1. Co3Li5As4 [P-42m]: DFT-r2SCAN unit cell volume (Z = 1) 179.4 Å³, volume per atom 14.95 Å³
2. Nb2TaRbO8 [Cmmm]: r2SCAN+rVV10 unit cell volume 1256 Å³, number of formula units Z 8
3. CoTl2F5 [P4/mmm]: r2SCAN+U unit cell volume (Z = 1) 148.6 Å³, volume per atom 18.58 Å³
4. CaTmNiGe3 [P6/mmm]: DFT-r2SCAN conventional cell volume (Z = 6) 715.7 Å³, volume per atom 19.88 Å³
5. ZrBa2Li2S5 [C2/m]: PET-MAD-S 1.6 (machine-learned potential) cell volume (20 atoms) 471.5 Å³
6. AlGaIn2Sb2AsP [Cm]: DFT-r2SCAN conventional cell volume 447.0 Å³, number of formula units Z 2
7. Na2Ca6Mn8Si15H3O45B [P1]: r2SCAN+U cell volume V 920.0 Å³, number of formula units Z 1
8. V2RuO7 [I-42d]: r2SCAN+rVV10 conventional cell volume 560.4 Å³, number of formula units Z 4, volume per atom 14.01 Å³
9. KCs4At5 [I4/mmm]: r2SCAN+rVV10 unit cell volume 1153 Å³, number of formula units Z 2
10. Sn2Pd [Fm-3m]: PET-MAD-S 1.6 (machine-learned potential) unit cell volume (Z = 4) 275.0 Å³
11. B2As [C2/m]: r2SCAN+rVV10 unit cell volume 458.3 Å³, number of formula units Z 12
12. Mo8W2NbTa [P-1]: BEEF-vdW cell volume 195.4 Å³, number of formula units Z 1, volume per atom 16.28 Å³
13. Pb2Rb [Imma]: DFT-r2SCAN unit cell volume (Z = 4) 458.2 Å³
14. Ca2TiTaO6 [P4/mmm]: DFT-PBE cell volume V 124.8 Å³, number of atoms in the cell 10
15. Ag2SrAs2 [I4/mmm]: DFT-r2SCAN volume of the conventional unit cell 222.4 Å³, number of atoms in the cell 10, volume per atom 22.24 Å³
16. KCsSe3 [Cmc2_1]: DFT-PBE conventional cell volume (Z = 4) 725.9 Å³, volume per atom 36.30 Å³
17. NpHo3K3S8 [R-3m]: r2SCAN+rVV10 unit cell volume (hexagonal axes, 45 atoms) 1210 Å³, volume per atom 26.88 Å³
18. AlFe2Ti3 [P4/mmm]: DFT-PBEsol unit cell volume 81.59 Å³, number of formula units Z 1
19. GaAlCo4La4 [C2]: DFT-HSE06 (remark: doubtful: it relaxed to a cell whose proportions differ from the given one's by over 8%) cell volume V 404.6 Å³, number of formula units Z 2, volume per atom 20.23 Å³
20. BaO [P6_3/mmc]: M06-SX volume of the unit cell 101.3 Å³, number of formula units Z 2
21. TlMgLa [P6_3mc]: DFT-PBE volume of the conventional unit cell (6 atoms) 174.4 Å³, volume per atom 29.07 Å³
22. Te [Pm-3m]: WC unit-cell volume (1 atom) 31.10 Å³
23. Au2CaBa3O4Cl2 [Pm]: SevenNet-0 (machine-learned potential) unit cell volume 301.0 Å³, number of atoms in the cell 12
24. AuCoO2 [P6_3/mmc]: r2SCAN+U unit cell volume (Z = 2) 87.84 Å³